Calculated properties

Crystal	Symmetry	Method	Cell volume (Z = 1) [Å³]
AuHf6As2	P-62m, hexagonal	r2SCAN	177.2